Simulation summary

## TeSe2 (P2_1)
r²SCAN with spin–orbit coupling results
remark: The undoped crystal's own electrons and holes change the coefficient by 10 μV/K or more up to 10¹⁸ per cm³ at 900 K, and the second set's often at heavier doping and lower temperature too. Those values hang on the gap, and on giving electrons and holes the same relaxation time. r2SCAN usually makes a gap too narrow. HSE06 gives these bands a gap of 1.25 eV
undoped conductivity over relaxation time (best conducting, 600 K): 0.0022 ×10¹⁸ per Ω m s
undoped conductivity over relaxation time (best conducting, 900 K): 0.075 ×10¹⁸ per Ω m s
undoped conductivity over relaxation time (second, 600 K): 0.0017 ×10¹⁸ per Ω m s
undoped conductivity over relaxation time (second, 900 K): 0.055 ×10¹⁸ per Ω m s
undoped conductivity over relaxation time (third, 600 K): 0.0014 ×10¹⁸ per Ω m s
undoped conductivity over relaxation time (third, 900 K): 0.048 ×10¹⁸ per Ω m s

## MgRuZn2 (P4/mmm)
r2SCAN meta-GGA results
interband ε2 (3 eV): 13
interband ε2 (5 eV): 10

## Ca2Ir2Cu (Immm)
r2SCAN meta-GGA results
reflectance (450 nm): 45 %
reflectance (550 nm): 43 %
reflectance (633 nm): 46 %
reflectance (650 nm): 48 %

## Ca2MgPt4Si3 (P-4m2)
r2SCAN meta-GGA results
formation energy: -1.0 eV/atom

## MgZrCoRh (F-43m)
r2SCAN meta-GGA results
permittivity at 633 nm (ε1): 2.2
permittivity at 633 nm (ε2): 23

## 1L GaSe in contact with Ag (100)
r²SCAN+rVV10 with HSE06 band edges results
remark: this method failed a lab check: a barrier's change between two contacts, against spectra
electron barrier: 0.569 eV
hole barrier: 2.419 eV

## FeRh6Ir (P4/mmm)
r²SCAN with spin–orbit coupling results
magnetic anisotropy constant: -0.96 MJ/m³
magnetic anisotropy energy: -0.66 meV per magnetic atom

## RbCoNpN3 (P-1), recoil-free γ-ray resonance absorption by neptunium-237
r2SCAN meta-GGA results
isomer shift against NpAl2 (Np): -30 mm/s

## Pa2ZnAl3 (P63/mmc)
r2SCAN meta-GGA results
resistivity times mean free path along worst axis: 19.7 ×10⁻¹⁶ Ω m²
spin polarisation of current: 18 %

## melt-quenched amorphous Ge49Se51
r²SCAN+rVV10 results
remark: a learned potential made the glass
density: 4.755 g/cm³
Young's modulus: 29.475 GPa
mean coordination: 2.990
mean bond length: 2.493 Å
formation energy: -0.127 eV/atom

## SrF (P4/nmm)
HSE06 hybrid DFT results
calculated band gap: 0.0 eV

## PbI2 (P3m1), two-dimensional (2D) nanosheet, 4 layers thick
DFT-LDA results
surface electron affinity: 4.2 eV

## Hf5Cu3 (P4/mmm)
r2SCAN meta-GGA results
unscreened plasma energy of free electrons: 3.29 eV
least unscreened plasma energy over polarisations: 2.61 eV
lowest plasmon: 16.08 eV
sunlight absorbed by an opaque piece: 43 %
daylight through a 10 nm film: 23 %
width of hyperbolic range: 0.00 eV

## Pd2S3 (Cmcm)
r²SCAN+rVV10 results
layer thickness between outermost nuclei: 3.58 Å
layer spacing in the crystal: 5.98 Å
shortest contact between layers: 3.47 Å

## C4H12Br4CuN2 (C2/c)
r²SCAN+rVV10 results
calculated band gap: 0.7 eV

## AgScZrS4 (Imma)
r²SCAN shifted to the HSE06 gap results
calculated onset above band gap: 0.15 eV
onset of direct absorption at 10 per μm: 2.74 eV
direct absorption at 589 nm: 3.8 per μm
efficiency of an ideal solar cell 0.5 μm thick by direct absorption: 27.7 %

## Y (Fmm2)
r2SCAN meta-GGA results
largest spin moment within a sphere: 0.25 μB

## C3H3N7O3 (P-1)
r²SCAN+rVV10 shifted to the HSE06 gap results
refractive index at long wavelengths: 1.77
electronic permittivity: 3.14
refractive index at 589 nm: 1.81
birefringence at long wavelengths: 0.345
birefringence at 589 nm: 0.386
Abbe number: 26

## W2FeNi6 (C2/m)
r2SCAN meta-GGA results
states at the Fermi level: 0.86 per eV per atom

## PbHfV2O8 (P-3m1)
r2SCAN meta-GGA results
r2SCAN gap without the coupling: 3.55 eV

## bixbyite In2O3 (Ia-3), C_O–F_O pair
PBE0 results
binding energy (positive if they attract) (C_O(+2) + F_O(+1) → C_O–F_O(+3)): -0.26 eV

## Nb2TiVS5O3 (Cm)
SCAN results
calculated band gap: 0.0 eV

## Sr3Ga3Si2 (Cmcm)
r2SCAN meta-GGA results
unscreened plasma energy of free electrons: 2.59 eV
least unscreened plasma energy over polarisations: 1.32 eV
lowest plasmon: 12.40 eV
sunlight absorbed by an opaque piece: 54 %
daylight through a 10 nm film: 30 %
width of hyperbolic range: 0.38 eV

## Ti2V2W3 (R-3m)
r2SCAN meta-GGA results
formation energy: 0.0 eV/atom

## MnRh6Zn5 (Cmmm)
r2SCAN meta-GGA results
mean Bader basin volume (Mn): 9.9 Å³
mean Bader basin volume (Rh): 16.3 Å³
mean Bader basin volume (Zn): 10.5 Å³

## In2GeS4(110) surface (C2/m), terminated by a half-occupied layer of Ge over S
r2SCAN meta-GGA results
surface energy: 0.3 J/m2

## CsOsF6 (R-3m)
SOGGA results
lowest optical phonon at the zone centre (negative if imaginary): -25.51 cm⁻¹

## Li2AlO(BO3) (P2_1/c)
r2SCAN meta-GGA results
calculated band gap: 5.7 eV

## defect chalcopyrite ZnGa2S4 (I-4)
r²SCAN with independent particles and HSE06's gap, at long wavelengths results
long-wave birefringence by independent particles: 0.001
long-wave refractive index by independent particles: 2.36

## RbBi (P2_1/c)
r²SCAN+rVV10 results
mean Bader basin volume (Rb): 32.3 Å³
mean Bader basin volume (Bi): 54.9 Å³

## ScNi2Zn (I4/mmm)
r2SCAN meta-GGA results
interband ε2 (3 eV): 8.6
interband ε2 (5 eV): 7.4

## Au3SbS3 (R3c)
r2SCAN meta-GGA results
electron Frohlich coupling: 0.370
electron polaron binding: 6.8 meV
electron polaron mass: 0.38 m_e
hole Frohlich coupling: 0.507
hole polaron binding: 9.3 meV
hole polaron mass: 0.74 m_e